With r²SCAN+rVV10, we obtain for hexahydroborite (Ca[B(OH)4]2·2H2O) a hole mass (at 3° from c) of 2.2 m_e, a hole mass (along b) of 6.2 m_e and a hole mass (at 3° from the normal to the bc plane) of 19 m_e. Calculations on Ba8RhIn2 (C2/m) with DFT-r2SCAN yield a field gradient Vzz (Rh) of -4.58 ×10²¹ V/m², a field gradient's asymmetry (Rh) of 0.13, a field gradient Vzz (In) of 8.58 ×10²¹ V/m², a field gradient's asymmetry (In) of 0.26, a quadrupole coupling size (In) of 160 MHz and a highest NQR line (In) of 26.5 MHz. With RPBE, we obtain for a (0001)-oriented surface of Ni3GaGe2 (#191) an adsorption energy of H by RPBE of -0.439 eV, an adsorption energy of CO by RPBE of -1.25 eV and an adsorption energy of H less that of CO by RPBE of 0.82 eV. Calculations on Ca4Ti3SnSi4O20 (#2) with DFT-r2SCAN yield an electrons per atom (filled shells, Ti 3d) of 1.9, a band centre from the valence band top (filled shells, Ti 3d) of -2.98 eV, an electrons per atom (filled shells, Sn 5s) of 0.6, a band centre from the valence band top (filled shells, Sn 5s) of -6.74 eV, an electrons per atom (filled shells, Sn 5p) of 0.9 and a band centre from the valence band top (filled shells, Sn 5p) of -4.16 eV. Calculations on ZrTi2Cr3Ge3 (Amm2) with DFT-r2SCAN yield a net moment of 0.62 μB per atom. Calculations on C14 Laves phase CaCd2 with DFT-r2SCAN yield a ratio of the second-greatest to the greatest of the three principal plasma energies of 1, a share of sunlight that a flat surface absorbs of 28 %, a transmittance of daylight through a film 10 nm thick of 30 %, a plasmonic quality −ε1/ε2 at 800 nm of 0.92, a reflectance at 800 nm of 75 % and a contrast of the reflectance between polarisations at 800 nm of 6 points. With DFT-r2SCAN, we obtain for a (331)-oriented surface of GdRh2 (#227) a work function of 3.48 eV. With r²SCAN+rVV10, we obtain for tetragonal InTe (#140) an elastic constant (C11) of 38.1 GPa, an elastic constant (C12) of 14.4 GPa, an elastic constant (C13) of 16.7 GPa, an elastic constant (C33) of 64.0 GPa, an elastic constant (C44) of 15.8 GPa and an elastic constant (C66) of 16.5 GPa. With DFT-r2SCAN, we obtain for an iron interstitial in ZrO glass (atomic ratio Zr:O = 33.3:66.7) (avg. over sites) (remark: the same calculation in HSE06 failed its lab check; a learned potential made the glass) a transition level above valence band (+4/+3) of 0.28 eV, a transition level above valence band (+3/+2) of 1.43 eV, a transition level above valence band (+2/+1) of 2.65 eV and a transition level above valence band (+1/0) of 3.48 eV. With DFT-r2SCAN, we obtain for Y3Co4Al12 (#194) a mean interband ε2 from 800 to 2500 nm of 27. Calculations on LaZrIr2Zn (#119) with DFT-r2SCAN yield a states at the Fermi level of 0.49 per eV per atom. With r²SCAN + spin-orbit coupling, we obtain for p-type transport in BaLa2In2S7 (#55) a Seebeck coefficient at 600 K (doping 1e+18 per cm³) of 636 μV/K, a Seebeck coefficient at 600 K (doping 1e+19 per cm³) of 440 μV/K, a Seebeck coefficient at 600 K (doping 1e+20 per cm³) of 258 μV/K and a Seebeck coefficient at 600 K (doping 1e+21 per cm³) of 130 μV/K.